* Mg₂Co₂O(OH)₇ in P1, No. 1: r²SCAN volume of the unit cell (19 atoms) 145.5 Å³